DFT results

According to r2SCAN with HSE06 band edges, the point defect V_O in 3R-copper scandium oxide (remark: further charges may be stable) has a zero phonon line (electron capture at charge +1) of 2.41 eV, a relaxation energy (electron capture at charge +1) of 0.55 eV, a mean phonon energy (electron capture at charge +1) of 39 meV, a lower bound on the Huang Rhys factor (electron capture at charge +1) of 14.3, a classical barrier to nonradiative capture (electron capture at charge +1) of 1.56 eV and an emission peak if radiative (electron capture at charge +1) of 1.86 eV. At the r2SCAN with HSE06 band edges level, Se on P's site in skutterudite IrP3 (Im-3) shows a zero phonon line (electron capture at charge 0) of 0.53 eV, a relaxation energy (electron capture at charge 0) of 0.32 eV, a mean phonon energy (electron capture at charge 0) of 24 meV, a lower bound on the Huang Rhys factor (electron capture at charge 0) of 13.2 and a classical barrier to nonradiative capture (electron capture at charge 0) of 0.04 eV.